Compound & Space group & Case & Method & Lowest optical phonon at the zone centre (negative if imaginary) [cm⁻¹] \\
\hline
tetragonal Ag1 Se2 Tl1 & No. 122 & - & DFT (PBEsol) & 27.11 \\
L10 NiCu & - & - & DFT (PBE) & 184.2 \\
rhombohedral Al$_4$C$_3$ & - & -2.4% biaxial strain in (0001), no Poisson relaxation & DFT (PBEsol) & 164.2 \\
α-Zr & No. 194 & pressurized to 4 GPa & EAM (force field) & 78.85 \\
rhombohedral Mg1 Pb1 Se1 Te1 & No. 160 & - & PET-OMAD-S (machine-learned potential) & 65.18 \\
cubic N4 Nb1 Si3 & No. 221 & - & DFT (PBE) & -336.7 \\
tetragonal As2 La1 Pd2 & No. 139 & +2% (001) biaxial strain & DFT-LDA & -27.06 \\
CuPt-type PtAg & - & - & EAM (force field) & 76.23 \\